crystal, symmetry, case, method, remark, result
Au3Sb4Y3, I-43d, "V_Y^0, 40-atom cell, from the pure elements", PET-OMat-S+D3(BJ) (machine-learned potential), -, ΔE_f 3.8 eV
CsCuF4, P-62m, -, DFT-HSE06, -, calculated energy band gap 3.5 eV
CFO3RbSr, P-6m2, -, DFT-r2SCAN, without LO-TO splitting, highest Γ-point phonon frequency 1445 cm^-1
AuGeLa, P63mc, -, DFT-PBEsol, doubtful, N(E) within ~0.2 eV of E_F 0.180 states/eV per atom
CuKMn3S4, Cmme, -, DFT-PBE, -, cell volume per atom 23 Å3/atom
AcBeSi, I41md, (110) face, DFT-r2SCAN, -, surface energy per unit area 1.1 J/m²
Ba2Cl6Mg, Fm-3m, -, r²SCAN+rVV10, -, mass per unit volume 3.79 g/cm³; energy above the lowest-energy combination of other phases 51 meV atom⁻¹; atomisation energy per atom 4.28 eV per atom
AlHTe, R-3, -, DFT-r2SCAN, -, formation enthalpy -0.3 eV per atom